Computed values

1. Ca7La2TbYO9 (Cmmm): r2SCAN0 volume of the conventional unit cell 1274 Å³, number of atoms in the cell 80, volume per atom 15.93 Å³
2. MnP-type iridium monosilicide: HSEsol volume of the conventional unit cell 109.3 Å³, number of atoms in the cell 8
3. NbVCrCo (I4/mmm): r2SCAN+rVV10 (remark: doubtful) volume of the conventional unit cell 215.2 Å³, number of atoms in the cell 16
4. HfCr₃C₂N₂ (C2/m): r2SCAN volume of the conventional unit cell 148.3 Å³, number of atoms in the cell 16, volume per atom 9.268 Å³
5. NbRu2CoAl2 (Pmma): PBEsol volume of the conventional unit cell (Z = 2) 161.9 Å³
6. SrAgZnSi₂ (I4̄m2): PBEsol volume of the conventional unit cell 189.6 Å³, number of atoms in the cell 10, volume per atom 18.96 Å³
7. columbite calcium metaniobate: LDA volume of the conventional unit cell 430.6 Å³, number of formula units Z 4
8. TaAu₄ (I4/m): r2SCAN volume of the conventional unit cell (Z = 2) 173.0 Å³